Compound & Space group & Theory & Result \\
\hline
orthorhombic CaHfF$_6$ (calcium hafnium fluoride) & Cmcm & HSE & cell volume (Z = 4) 687.4 Å³ \\
rhombohedral Ni$_4$GeSi$_3$ & R3 & GGA-PBE & volume of the unit cell (hexagonal axes) 287.6 Å³; number of formula units Z 3; volume per atom 11.98 Å³ \\
stishovite (SiO$_2$) & - & LDA & volume of the conventional unit cell (6 atoms) 46.01 Å³ \\
γ-In$_2$Se$_3$ & - & r2SCAN+rVV10 & volume of the unit cell 868.8 Å³; number of formula units Z 6 \\
rhombohedral GaCoF$_6$ (gallium cobalt fluoride) & R$\bar{3}$ & CHGNet 0.3.0 (machine-learned potential) & unit-cell volume (hexagonal axes) 298.6 Å³; number of formula units Z 3 \\
rhombohedral TaSe$_2$ (tantalum selenide) & R$\bar{3}$m & r2SCAN+D3(BJ) & cell volume (hexagonal axes, Z = 6) 400.5 Å³ \\
cubic CSiO$_4$ & F$\bar{4}$3m & PW91 & cell volume V (Z = 4) 327.0 Å³; volume per atom 13.63 Å³ \\
HfCo2BGe & I4mm & HSE & unit-cell volume 119.6 Å³; number of formula units Z 2; volume per atom 11.96 Å³ \\
orthorhombic Tb$_3$Fe$_4$Si$_4$ (terbium iron silicide) & Immm & GGA-PBE & volume of the conventional unit cell (Z = 2) 362.1 Å³ \\
monoclinic Sr$_5$MgS$_6$ (strontium magnesium sulfide) & C2/m & r²SCAN & unit-cell volume (24 atoms) 622.8 Å³; volume per atom 25.95 Å³ \\
orthorhombic intermetallic Co$_4$PtNi & Pmm2 & GGA-PBEsol & volume of the conventional unit cell 67.88 Å³; number of atoms in the cell 6; volume per atom 11.31 Å³ \\
K3TaTe4 & P-421c & GGA-PBE & unit cell volume 655.8 Å³; number of atoms in the cell 16 \\
orthorhombic intermetallic Sr$_2$SnBi$_2$ & Immm & GGA-PBEsol & unit-cell volume 335.8 Å³; number of atoms in the cell 10; volume per atom 33.58 Å³ \\
Zr4Zn2C & Fd-3m & r²SCAN & conventional cell volume (Z = 16) 1978 Å³ \\
orthorhombic Cd$_3$STe$_2$ & Imm2 & PET-OMat-S (machine-learned potential) & cell volume V (12 atoms) 391.5 Å³ \\
triclinic ScV$_3$O$_6$ (scandium vanadium oxide) & P1 & r2SCAN+U & unit cell volume (10 atoms) 105.2 Å³ \\
monoclinic ReSeS & P2/m & rVV10 & cell volume (12 atoms) 240.8 Å³ \\
Mo4AlGeC2 & P-6m2 & PET-OMat-S (machine-learned potential) & unit-cell volume 107.2 Å³; number of atoms in the cell 8; volume per atom 13.40 Å³ \\
monoclinic GaAlSe$_3$ (gallium aluminum selenide) & Cm & GGA-PBE & unit-cell volume (20 atoms) 475.6 Å³ \\
Ru4Ir5 & I4/mmm & r²SCAN & volume of the conventional unit cell (Z = 2) 249.8 Å³; volume per atom 13.88 Å³ \\
Ho3ScO6 & R-3 & r2SCAN+rVV10 & volume of the unit cell (hexagonal axes, 60 atoms) 825.6 Å³ \\
monoclinic ErI$_3$O$_9$ & P2$_1$/c & r²SCAN & volume of the unit cell 788.8 Å³; number of formula units Z 4 \\
orthorhombic GeSnO$_4$ & Cmmm & GGA-PBEsol & cell volume 129.5 Å³; number of formula units Z 2 \\
BaSBr & C2/m & PET-MAD-S 1.6 (machine-learned potential) & cell volume V (12 atoms) 410.2 Å³ \\